DFT results

## mixed-valence perovskite AuCsI$_3$
HSE06 under pressure (with r²SCAN+rVV10's cells and pressures) results
volume deformation potential a$_V$ of the smallest direct HSE06 gap: 5.05 eV